Computed values

| Formula | Space group | Functional | Result |
|---|---|---|---|
| Ga8Os4Zr3 | Fm-3m, #225 | DFT-r2SCAN | volume of the conventional unit cell (120 atoms) 1913 Å³; volume per atom 15.94 Å³ |
| HfZrVSe6 | R3 | r2SCAN+D3(BJ) | volume of the conventional unit cell (hexagonal axes, Z = 3) 632.9 Å³; volume per atom 23.44 Å³ |
| Al4CuIrNi2 | Pmm2, #25 | MS2 | volume of the conventional unit cell 99.44 Å³; number of formula units Z 1 |
| HgCd3S2Te2 | P3m1 | DFT-r2SCAN | volume of the conventional unit cell 241.6 Å³; number of formula units Z 1 |
| Bi3S2Sb2 | C2/m, #12 | BEEF-vdW | volume of the conventional unit cell (14 atoms) 450.1 Å³ |
| rock-salt vanadium(III) nitride | - | GFN1-xTB (tight binding) | volume of the conventional unit cell 66.64 Å³; number of atoms in the cell 8 |
| SSeTe4Zn6 | P3, #143 | DFT-PBE | volume of the conventional unit cell 325.4 Å³; number of atoms in the cell 12; volume per atom 27.11 Å³ |
| As2BeGe2P2Zn | P1, #1 | HSEsol+SOC | volume of the conventional unit cell (Z = 1) 155.5 Å³; volume per atom 19.44 Å³ |
| NNbSe | Pmmn, #59 | DFT-r2SCAN | volume of the conventional unit cell (Z = 2) 116.2 Å³ |
| manganese(I) fluoride (MnF) | R-3m, #166 | r2SCAN+U | volume of the conventional unit cell (hexagonal axes) 173.0 Å³; number of formula units Z 6; volume per atom 14.42 Å³ |
| trititanium aluminide (Ti3Al) | Fm-3m, #225 | DFT (LDA) | volume of the conventional unit cell (Z = 4) 250.2 Å³ |
| CsLiO2Zn | P3m1, #156 | PET-OMAD-S (machine-learned potential) | volume of the conventional unit cell 71.96 Å³; number of atoms in the cell 5; volume per atom 14.39 Å³ |
| C6Yb | P63/mmc, #194 | DFT-PBEsol | volume of the conventional unit cell 141.2 Å³; number of atoms in the cell 14 |
| Ge2InSbTe5 | P3m1, #156 | rVV10 | volume of the conventional unit cell 279.2 Å³; number of atoms in the cell 9 |
| Ga2LaLuO6 | R32, #155 | DFT-PBEsol | volume of the conventional unit cell (hexagonal axes) 336.9 Å³; number of atoms in the cell 30; volume per atom 11.23 Å³ |
| Pd3InSnBi | R3 | DFT-r2SCAN | volume of the conventional unit cell (hexagonal axes, 18 atoms) 372.8 Å³; volume per atom 20.71 Å³ |
| C4H12Al2B12Cl12 | P21/c, #14 | r2SCAN+D4 | volume of the conventional unit cell (84 atoms) 1295 Å³ |
| C15H10BF2N3O2 | P-1, #2 | r2SCAN+rVV10 | volume of the conventional unit cell 633.6 Å³; number of formula units Z 2; volume per atom 9.600 Å³ |
| BaFS | Cmce, #64 | r2SCAN+rVV10 | volume of the conventional unit cell (24 atoms) 561.6 Å³ |
| Ac4BiBrO4 | Cmmm, #65 | r2SCAN+rVV10 | volume of the conventional unit cell (Z = 2) 488.4 Å³; volume per atom 24.42 Å³ |
| Ga4Se3SnTe | Pnma, #62 | r2SCAN+rVV10 | volume of the conventional unit cell (36 atoms) 950.4 Å³ |
| Co17Ni12 | I-43m, #217 | DFT-r2SCAN | volume of the conventional unit cell 628.7 Å³; number of atoms in the cell 58; volume per atom 10.84 Å³ |
| C2CoNb2 | I4/mmm, #139 | DFT-r2SCAN | volume of the conventional unit cell (10 atoms) 115.2 Å³; volume per atom 11.52 Å³ |
| scheelite-type NaTcO4 | I41/a | DFT-r2SCAN | volume of the conventional unit cell 328.3 Å³; number of formula units Z 4 |
| tetrasulphur dinitride (S4N2) | P42nm, #102 | r2SCAN+rVV10 | volume of the conventional unit cell 465.6 Å³; number of atoms in the cell 24; volume per atom 19.40 Å³ |
| Si2Ta2V | P4/mbm, #127 | N12 | volume of the conventional unit cell (10 atoms) 148.3 Å³; volume per atom 14.83 Å³ |
| C2N4Si | Pn-3m, #224 | DFT-r2SCAN | volume of the conventional unit cell 293.1 Å³; number of formula units Z 2 |
| In2SbSn | R3m, #160 | DFT-r2SCAN | volume of the conventional unit cell (hexagonal axes, 12 atoms) 351.1 Å³ |
| Al2BiO8Sb | Cmmm, #65 | PET-OMAD-S (machine-learned potential) | volume of the conventional unit cell 258.1 Å³; number of atoms in the cell 24; volume per atom 10.75 Å³ |
| Li5Mn2CoP2H6 | C2/m | DFT-r2SCAN | volume of the conventional unit cell (Z = 2) 340.5 Å³ |
| InNp2Rb3S6 | C2/m, #12 | r2SCAN+rVV10 | volume of the conventional unit cell (Z = 2) 664.1 Å³ |
| Cd3MgS4 | C2/m, #12 | DFT (LDA) | volume of the conventional unit cell 298.6 Å³; number of formula units Z 2 |